Computed values

formula, symmetry, functional, bandgap at 300 K computed with the r²SCAN functional [eV]
SrMg2P2O8, P-3, DFT (r2SCAN), 4.30